Computed values

r²SCAN+rVV10 run on tetragonal Cu3VP2 (P-4m2) finished: unit cell volume = 82.56 Å³, number of formula units Z = 1